compound & space group & method & remark & energy of mixing from Zn3SSe2 and Zn3STe2 in the Cc structure [meV/atom] \\
\hline
monoclinic Zn₃STeSe & Cc, #9 & N12-SX & doubtful: it includes the strain energy of another functional's geometry & 9.757 \\